Simulation summary

Compound  Symmetry  Functional  Calculated excess of the least direct gap over the band gap, by the optimally tuned hybrid [eV]
BaSn3O4  P-62c  an optimally tuned hybrid (PBE-based, with a spin-orbit correction)  0.00
orthorhombic strontium metaplumbate  Pnma, no. 62  an optimally tuned hybrid (PBE-based, with a spin-orbit correction)  0.00